When AgP₁₅ (P-1) (at a temperature of 300 K) is calculated with r2SCAN+rVV10, the median group velocity vg of the heat carriers in the direction of maximum thermal conductivity is 2.4 km/s and the median τ of heat-carrying phonons along the κ_max direction is 5.8 ps.